* P3121 Te(10-10)/C2/m MgV2O6(001) heterojunction: r²SCAN+rVV10 with HSE06 band edges hole barrier from Te into MgV2O6 3.20 eV, electron barrier from MgV2O6 into Te -0.37 eV
* P4/nmm BiOF(001)/F-43m SiGe(110) heterojunction: r²SCAN+rVV10 with HSE06 band edges hole barrier from BiOF into SiGe -3.92 eV
* P-3m1 La2O3(0001)/I-43d Bi4Si3O12(110) heterojunction: r²SCAN+rVV10 with HSE06 band edges hole barrier from La2O3 into Bi4Si3O12 0.28 eV
* Pna21 CdP2(010)/Pnna GeAsSe(001) heterojunction: r²SCAN+rVV10 with HSE06 band edges hole barrier from CdP2 into GeAsSe 1.74 eV, electron barrier from GeAsSe into CdP2 1.58 eV
* P42/mnm GeO2(100)/Fd-3m Ge(100) heterojunction: r²SCAN+rVV10 with HSE06 band edges hole barrier from GeO2 into Ge -3.35 eV, electron barrier from Ge into GeO2 -0.276 eV; vs measured: the interface of Ge with GeO2: valence band offset = 3.8 eV (Ge's edge is the higher), conduction band offset = 0.6 eV (GeO2's edge is the higher)
* P-3m1 La2O3(0001) on F-43m AlAs(110), fit 3: r²SCAN+rVV10 with HSE06 band edges hole barrier from La2O3 into AlAs -2.58 eV, electron barrier from AlAs into La2O3 0.713 eV
* Fd-3m MgSc2S4(100)/P41212 SiO2(001) heterojunction: r²SCAN+rVV10 with HSE06 band edges hole barrier from MgSc2S4 into SiO2 2.70 eV, electron barrier from SiO2 into MgSc2S4 -2.25 eV
* I4/mmm Ba4Sb2O(001)/F-43m GaP(110) heterojunction: r²SCAN+rVV10 with HSE06 band edges hole barrier from Ba4Sb2O into GaP 0.88 eV, electron barrier from GaP into Ba4Sb2O -0.38 eV
* P-4m2 AlInP2(001) [zincblende (100)]/Amm2 BaTiO3(100) heterojunction, lattice match 3: r²SCAN+rVV10 with HSE06 band edges hole barrier from AlInP2 into BaTiO3 1.99 eV, electron barrier from BaTiO3 into AlInP2 0.665 eV
* R-3m KYS2(10-14)/P63/mmc WSe2(0001) heterojunction: r²SCAN+rVV10 with HSE06 band edges hole barrier from KYS2 into WSe2 -0.419 eV, electron barrier from WSe2 into KYS2 1.42 eV
* P63mc AlN(11-20)/I-42d CuInSe2(101) heterojunction: r²SCAN+rVV10 with HSE06 band edges hole barrier from AlN into CuInSe2 -1.39 eV, electron barrier from CuInSe2 into AlN 3.51 eV
* Pnma GeS(100)/Fm-3m PbS(111) heterojunction: r²SCAN+rVV10 with HSE06 band edges hole barrier from GeS into PbS -1.07 eV, electron barrier from PbS into GeS 0.174 eV